compound  space group  method  result
RhIrGa4  I41/amd  DFT (r2SCAN)  avg. Bader charge (Rh) -1.06 e; avg. Bader charge (Ir) -1.37 e; avg. Bader charge (Ga) 0.61 e
Mg5NiAu6  Immm  DFT (r2SCAN)  avg. Bader charge (Mg) 1.62 e; avg. Bader charge (Ni) 0.23 e; avg. Bader charge (Au) -1.39 e
Tl8TeI3Cl3  R-3m  r²SCAN+rVV10  avg. Bader charge (Tl) 0.59 e; avg. Bader charge (Te) -0.78 e; avg. Bader charge (I) -0.59 e; avg. Bader charge (Cl) -0.73 e
Al2Se3  Pnma  DFT (r2SCAN)  avg. Bader charge (Al) 2.23 e; avg. Bader charge (Se) -1.48 e
Cs3RuOF5  I4mm  DFT (r2SCAN)  avg. Bader charge (Cs) 0.92 e; avg. Bader charge (Ru) 1.98 e; avg. Bader charge (O) -0.94 e; avg. Bader charge (F) -0.76 e
Yb2AmNbO6  Pc  DFT (r2SCAN)  avg. Bader charge (Yb) 1.86 e; avg. Bader charge (Am) 1.72 e; avg. Bader charge (Nb) 2.75 e; avg. Bader charge (O) -1.36 e
Hf2Ir  Fd-3m  DFT (r2SCAN)  avg. Bader charge (Hf) 1.29 e; avg. Bader charge (Ir) -2.59 e
Ca2Rh3Si  R-3m  DFT (r2SCAN)  avg. Bader charge (Ca) 1.31 e; avg. Bader charge (Rh) -0.91 e; avg. Bader charge (Si) 0.12 e
HfIrAl2  Cmcm  DFT (r2SCAN)  avg. Bader charge (Hf) 1.62 e; avg. Bader charge (Ir) -4.29 e; avg. Bader charge (Al) 1.33 e
Ta6Nb2Au  C2/m  DFT (r2SCAN)  avg. Bader charge (Ta) 0.16 e; avg. Bader charge (Nb) 0.33 e; avg. Bader charge (Au) -1.60 e
cobalt sesquioxide (Co2O3)  R-3  r²SCAN+U  avg. Bader charge (Co) 1.51 e; avg. Bader charge (O) -1.01 e
NH4NiWSe4  P1  r²SCAN+rVV10  avg. Bader charge (N) -1.14 e; avg. Bader charge (H) 0.48 e; avg. Bader charge (Ni) 0.37 e; avg. Bader charge (W) 1.36 e; avg. Bader charge (Se) -0.63 e